First-principles data

trigonal Pt₂Se₃Tl in P3̄m1, point defect Hᵢ by r2SCAN with HSE06 band edges → ZPL (h⁺ capture at q = 0) 0.65 eV, reorganisation energy λ for hole capture by a centre of charge 0 0.31 eV
tetragonal Al₂S₃, point defect Be_Al, on the 8e position, fractional coordinates 0, 0.25, 0.2 by r2SCAN with HSE06 band edges (remark: further charges may be stable) → zero-phonon energy for electron capture at a centre of charge 0 2.04 eV, Franck-Condon shift d_FC for capture of an electron by a center of charge 0 0.88 eV, average phonon energy ⟨ħω⟩ for electron trapping at a defect of charge 0 40 meV, lower bound on the Huang–Rhys factor S for electron capture in charge state 0 22.1, classical ΔE_b for nonradiative electron capture at charge 0 0.38 eV, emission peak energy for radiative electron capture in charge state 0 1.16 eV
alpha-O₂Te in P4₁2₁2, point defect Cuᵢ by r2SCAN with HSE06 band edges → zero-phonon energy for electron capture at a centre of charge +2 2.68 eV, Franck-Condon shift d_FC for capture of an electron by a center of charge +2 0.87 eV, average phonon energy ⟨ħω⟩ for electron trapping at a defect of charge +2 51 meV, classical ΔE_b for nonradiative electron capture at charge +2 0.93 eV, emission peak energy for radiative electron capture in charge state +2 1.80 eV, 300 K emission peak width (FWHM) for capture of a CBM electron by the +2 charge state 0.57 eV
β-Li3PO4 in Pmn21, Cl on O's site, site 4b at 0.21 0.69 0.4 by r2SCAN with HSE06 band edges → ZPL (h⁺ capture at q = 0) 5.27 eV, reorganisation energy λ for hole capture by a centre of charge 0 2.66 eV, average phonon energy ⟨ħω⟩ for hole trapping at a defect of charge 0 55 meV, lower-bound Huang-Rhys factor for capture of a hole by the defect with charge 0 48.1, classical NMP hole-capture barrier (initial charge state 0) 0.64 eV, free-to-bound emission peak (radiative hole capture, initial q = 0) 2.62 eV
monoclinic BaIn₂O₄ in P2₁/m, point defect V_O, on the 2e position, fractional coordinates 0.64, 0.25, 0.07 by r2SCAN with HSE06 band edges (remark: further charges may be stable) → ZPL (h⁺ capture at q = +1) 2.62 eV, reorganisation energy λ for hole capture by a centre of charge +1 0.90 eV, average phonon energy ⟨ħω⟩ for hole trapping at a defect of charge +1 45 meV, lower-bound Huang-Rhys factor for capture of a hole by the defect with charge +1 20.2, classical NMP hole-capture barrier (initial charge state +1) 0.83 eV, free-to-bound emission peak (radiative hole capture, initial q = +1) 1.73 eV
monoclinic Na₃O₆Rb₂Re in C2/m, point defect Mg_Na, site multiplicity 4, Wyckoff letter h, frac. coords 0 0.17 0.5 by r2SCAN with HSE06 band edges (remark: further charges may be stable) → ZPL (h⁺ capture at q = 0) 2.51 eV, reorganisation energy λ for hole capture by a centre of charge 0 0.87 eV, average phonon energy ⟨ħω⟩ for hole trapping at a defect of charge 0 70 meV, lower-bound Huang-Rhys factor for capture of a hole by the defect with charge 0 12.3, classical NMP hole-capture barrier (initial charge state 0) 0.78 eV, free-to-bound emission peak (radiative hole capture, initial q = 0) 1.65 eV
β-MgMoO₄, point defect Mgᵢ by r2SCAN with HSE06 band edges (remark: further charges may be stable) → ZPL (h⁺ capture at q = +1) 3.25 eV
orthorhombic Mg₂Se₄Si in Pnma, point defect Mg_Si by r2SCAN with HSE06 band edges → zero-phonon energy for electron capture at a centre of charge -1 2.04 eV, Franck-Condon shift d_FC for capture of an electron by a center of charge -1 0.48 eV, average phonon energy ⟨ħω⟩ for electron trapping at a defect of charge -1 28 meV, lower bound on the Huang–Rhys factor S for electron capture in charge state -1 17.0, classical ΔE_b for nonradiative electron capture at charge -1 1.25 eV, emission peak energy for radiative electron capture in charge state -1 1.55 eV
orthorhombic CdS₂Zn in Pmc2₁, point defect S_Zn by r2SCAN with HSE06 band edges (remark: further charges may be stable) → ZPL (h⁺ capture at q = -2) 1.64 eV, reorganisation energy λ for hole capture by a centre of charge -2 0.45 eV, average phonon energy ⟨ħω⟩ for hole trapping at a defect of charge -2 22 meV, lower-bound Huang-Rhys factor for capture of a hole by the defect with charge -2 20.7, classical NMP hole-capture barrier (initial charge state -2) 0.78 eV, free-to-bound emission peak (radiative hole capture, initial q = -2) 1.19 eV
monoclinic N₃NbSr₂ in C2/c, point defect Srᵢ by r2SCAN with HSE06 band edges (remark: further charges may be stable) → ZPL (h⁺ capture at q = +1) 2.29 eV, reorganisation energy λ for hole capture by a centre of charge +1 0.78 eV, free-to-bound emission peak (radiative hole capture, initial q = +1) 1.51 eV, PL FWHM (300 K, hole capture, initial charge +1) 0.53 eV
rhombohedral Bi₆O₁₂W in R3̄, point defect Oᵢ by r2SCAN+rVV10 with HSE06 band edges → ZPL (h⁺ capture at q = -2) 1.81 eV, reorganisation energy λ for hole capture by a centre of charge -2 1.48 eV
trigonal Ca₂O₃Sr in P3̄m1, point defect V_O, Wyckoff position 1b at (0, 0, 0.5) by r2SCAN with HSE06 band edges (remark: further charges may be stable) → zero-phonon energy for electron capture at a centre of charge +2 2.73 eV, Franck-Condon shift d_FC for capture of an electron by a center of charge +2 0.83 eV, average phonon energy ⟨ħω⟩ for electron trapping at a defect of charge +2 52 meV, lower bound on the Huang–Rhys factor S for electron capture in charge state +2 16.0, classical ΔE_b for nonradiative electron capture at charge +2 1.09 eV, emission peak energy for radiative electron capture in charge state +2 1.90 eV
monoclinic CaMgO₆Si₂ in C2/c, point defect V_Mg by r2SCAN with HSE06 band edges → zero-phonon energy for electron capture at a centre of charge -1 3.41 eV, Franck-Condon shift d_FC for capture of an electron by a center of charge -1 1.35 eV, average phonon energy ⟨ħω⟩ for electron trapping at a defect of charge -1 81 meV, lower bound on the Huang–Rhys factor S for electron capture in charge state -1 16.6, classical ΔE_b for nonradiative electron capture at charge -1 0.78 eV, emission peak energy for radiative electron capture in charge state -1 2.06 eV
zincblende MgS, point defect P_S by r2SCAN with HSE06 band edges → zero-phonon energy for electron capture at a centre of charge 0 2.37 eV, Franck-Condon shift d_FC for capture of an electron by a center of charge 0 0.66 eV, average phonon energy ⟨ħω⟩ for electron trapping at a defect of charge 0 39 meV, lower bound on the Huang–Rhys factor S for electron capture in charge state 0 16.7, emission peak energy for radiative electron capture in charge state 0 1.72 eV
KSrCoH6 in F-43m, H vacancy by r2SCAN with HSE06 band edges → zero-phonon energy for electron capture at a centre of charge +1 2.25 eV, Franck-Condon shift d_FC for capture of an electron by a center of charge +1 0.84 eV, average phonon energy ⟨ħω⟩ for electron trapping at a defect of charge +1 139 meV, classical ΔE_b for nonradiative electron capture at charge +1 0.60 eV, emission peak energy for radiative electron capture in charge state +1 1.41 eV
zircon-type YAsO4 in I41/amd, Cl on O's site by r2SCAN with HSE06 band edges (remark: further charges may be stable) → ZPL (h⁺ capture at q = -1) 3.50 eV, reorganisation energy λ for hole capture by a centre of charge -1 1.28 eV, average phonon energy ⟨ħω⟩ for hole trapping at a defect of charge -1 60 meV, lower-bound Huang-Rhys factor for capture of a hole by the defect with charge -1 21.3, classical NMP hole-capture barrier (initial charge state -1) 0.96 eV, free-to-bound emission peak (radiative hole capture, initial q = -1) 2.21 eV
2H-MoS2 in P63/mmc, interstitial Al by DD-RSH-CAM (remark: further charges may be stable) → zero-phonon energy for electron capture at a centre of charge +2 1.06 eV, Franck-Condon shift d_FC for capture of an electron by a center of charge +2 0.03 eV, emission peak energy for radiative electron capture in charge state +2 1.03 eV, 300 K emission peak width (FWHM) for capture of a CBM electron by the +2 charge state 0.09 eV
2H-MoSe₂ in P6₃/mmc, point defect V_Se by r2SCAN+rVV10 with HSE06 band edges (remark: The perfect crystal gains by a distortion that a defect or a carrier set off in another calculation, so it is probably unstable at 0 K, and these numbers are for the undistorted form) → ZPL (h⁺ capture at q = -1) 0.99 eV, reorganisation energy λ for hole capture by a centre of charge -1 0.08 eV, free-to-bound emission peak (radiative hole capture, initial q = -1) 0.91 eV, PL FWHM (300 K, hole capture, initial charge -1) 0.15 eV
tetragonal BaFPZn in P4/nmm, point defect P_F by r2SCAN with HSE06 band edges (remark: further charges may be stable) → ZPL (h⁺ capture at q = -1) 0.96 eV, classical NMP hole-capture barrier (initial charge state -1) 0.10 eV
orthorhombic BeSeO₃·H₂O in P2₁2₁2₁, point defect V_O, at (0.23, 0.42, 0.14), Wyckoff 4a by r2SCAN with HSE06 band edges (remark: further charges may be stable) → zero-phonon energy for electron capture at a centre of charge +2 3.51 eV, Franck-Condon shift d_FC for capture of an electron by a center of charge +2 1.70 eV, average phonon energy ⟨ħω⟩ for electron trapping at a defect of charge +2 61 meV, lower bound on the Huang–Rhys factor S for electron capture in charge state +2 27.6, classical ΔE_b for nonradiative electron capture at charge +2 0.48 eV, emission peak energy for radiative electron capture in charge state +2 1.81 eV
M'-type LuO₄Ta, point defect V_Ta by r2SCAN with HSE06 band edges (remark: further charges may be stable) → ZPL (h⁺ capture at q = -2) 2.90 eV, reorganisation energy λ for hole capture by a centre of charge -2 1.67 eV, average phonon energy ⟨ħω⟩ for hole trapping at a defect of charge -2 27 meV, lower-bound Huang-Rhys factor for capture of a hole by the defect with charge -2 61.4, classical NMP hole-capture barrier (initial charge state -2) 0.23 eV, free-to-bound emission peak (radiative hole capture, initial q = -2) 1.23 eV
orthorhombic MgS₃Zn₂ in Imm2, point defect Zn_S, Wyckoff position 4d (0, 0.17, 0.26) by r2SCAN with HSE06 band edges (remark: further charges may be stable) → zero-phonon energy for electron capture at a centre of charge +2 1.88 eV, Franck-Condon shift d_FC for capture of an electron by a center of charge +2 0.73 eV, average phonon energy ⟨ħω⟩ for electron trapping at a defect of charge +2 21 meV, lower bound on the Huang–Rhys factor S for electron capture in charge state +2 34.9, classical ΔE_b for nonradiative electron capture at charge +2 0.45 eV, emission peak energy for radiative electron capture in charge state +2 1.15 eV
anti-CdCl2-type Cs2O in R-3m, Tm on Cs's site by r2SCAN+rVV10 with HSE06 band edges (remark: further charges may be stable) → zero-phonon energy for electron capture at a centre of charge +2 1.35 eV, Franck-Condon shift d_FC for capture of an electron by a center of charge +2 0.51 eV, average phonon energy ⟨ħω⟩ for electron trapping at a defect of charge +2 38 meV, classical ΔE_b for nonradiative electron capture at charge +2 0.36 eV, emission peak energy for radiative electron capture in charge state +2 0.85 eV, 300 K emission peak width (FWHM) for capture of a CBM electron by the +2 charge state 0.41 eV
BaSi4O9 in P-6c2, Cl on O's site, site 12l at 0.11 0.44 0.11 by r2SCAN with HSE06 band edges → ZPL (h⁺ capture at q = -1) 4.01 eV, reorganisation energy λ for hole capture by a centre of charge -1 1.92 eV, average phonon energy ⟨ħω⟩ for hole trapping at a defect of charge -1 61 meV, lower-bound Huang-Rhys factor for capture of a hole by the defect with charge -1 31.3, classical NMP hole-capture barrier (initial charge state -1) 0.57 eV, free-to-bound emission peak (radiative hole capture, initial q = -1) 2.10 eV